According to r2SCAN+U, rubidium uranium oxide (Rb$_5$UO$_5$) (C2/m, monoclinic) has an occupation n_2p per O atom of 4.8 and a normalized first moment of the occupied O 2p projected density of states about E$_F$ of -3.42 eV. According to DFT-r2SCAN, AlGa$_3$PSb$_3$ (R3m, rhombohedral) has a mean atomic volume of 26.8 Å^3/atom. At the MACE-MPA-0 (machine-learned potential) level, CuLa$_2$LiO$_2$Se$_2$ (P$\bar{4}$m2, tetragonal) shows a wavenumber of the lowest-lying optical phonon at the Brillouin zone centre (negative if imaginary) of 56.39 1/cm. At the optB88-vdW level, C$_2$H$_6$Br$_5$SeTa (Cmc2$_1$, orthorhombic) (+0.8% (100) biaxial strain) shows a directional harmonic mean hole mass ⟨1/m$_h$*⟩⁻¹ of 2.474 m0. According to DFT-r2SCAN, barium manganese ruthenium oxide (Ba$_2$MnRuO$_6$) (C2/m, monoclinic) has a highest magnetic moment on any atom of 3.12 μ_B, a μ_0M_s of 0.00 T and an energy by which FM order is favored over the best competing order of -60 meV per magnetic atom. At the DFT-r2SCAN level, Ni$_2$Ge$_3$O$_8$ (C2/m, monoclinic) shows a net spin moment of 0.31 Bohr magnetons per atom. At the r2SCAN+rVV10 level, PaCs$_2$At$_6$ (Fm$\bar{3}$m, cubic) shows a nearest-neighbour bond length d(Pa–At) of 3.11 Å and a nearest-neighbour bond length d(Cs–At) of 4.30 Å. According to Meep, on r2SCAN with the gap of HSE06, Nb$_5$Ta$_2$Zr$_5$O$_5$N$_{15}$ (Cm, monoclinic) has a wire-grid polarizer extinction ratio at 248 nm of 53.3 dB. At the r2SCAN with spin–orbit coupling level, electron transport in sodium zirconium selenide (Na$_2$ZrSe$_3$) (C2/m, monoclinic) shows a S at carrier concentration 1e+18 cm⁻³ and T = 900 K of -750 μV/K, a S at carrier concentration 1e+19 cm⁻³ and T = 900 K of -552 μV/K, a S at carrier concentration 1e+20 cm⁻³ and T = 900 K of -356 μV/K and a S at carrier concentration 1e+21 cm⁻³ and T = 900 K of -171 μV/K. At the r2SCAN+rVV10 level, barium indium gallium selenide (Ba$_2$InGaSe$_5$) (Cmc2$_1$, orthorhombic) (calculated at 300 K) shows a median group velocity of heat-carrying phonons along the direction of highest thermal conductivity of 1.1 km/s and a median heat-carrier lifetime in the most thermally conductive direction of 3.0 ps. According to DFT-r2SCAN, magnesium rhodium antimonide (Mg$_3$Rh$_4$Sb) (R$\bar{3}$m, rhombohedral) has a main component V$_{zz}$ of the EFG tensor at Sb of -3.54 ×10²¹ V/m², a η$_Q$(Sb) of 0.00, a magnitude of e²qQ/h at the Sb site of 46.4 MHz and a highest Sb NQR frequency of 13.9 MHz. According to PBEsol0+SOC, Al4GeHfO10 (Amm2) (at 2.5 GPa) has a theoretical lowest direct bandgap of 6.849 eV.